| formula | symmetry | case | method | remark | net spin moment [μ_B/atom] |
|---|---|---|---|---|---|
| Sn2SbTe | P4/nmm | - | r2SCAN+rVV10 | - | 0.0 |
| Sn2V2STe7 | P3m1 | - | v2-sregTM | - | 0.2 |
| VPd$_{8}$Zn$_{2}$ intermetallic | C2/m | - | DFT-r2SCAN | - | 0.0 |
| FeIn | Pm-3m | - | DFT-r2SCAN | - | 1.2 |
| FePd$_{2}$Cu intermetallic | P4/mmm | +1.5% uniaxial strain along [001] | HISS | doubtful: it relaxed to a cell whose proportions differ from the given one's by over 8% | 1.0 |
| La$_{6}$AgIn$_{2}$ intermetallic | P-62m | - | DFT-r2SCAN | - | 0.1 |
| ordered Rb$_{0.5}$Na$_{0.5}$NiCl$_{4}$ | R-3 | - | r2SCAN+U+rVV10 | - | 0.0 |
| Ba2AgNpSe5 | Cmc21 | - | r2SCAN+rVV10 | - | 0.0 |
| Na2Cu(CO3)(SO4) | P21/m | - | r2SCAN+U | - | 0.1 |
| yttrium palladium carbide (Y$_{4}$PdC$_{2}$) | Cmcm | - | DFT-r2SCAN | - | 0.2 |
| BaRh2Zn | R3m | - | DFT-r2SCAN | - | 0.1 |
| TaMn intermetallic | Pm-3m | - | DFT-PBEsol | - | 0.0 |
| CaNd$_{4}$Sb$_{4}$Te | I4/mmm | - | DFT-r2SCAN | 4f moments left out | 0.0 |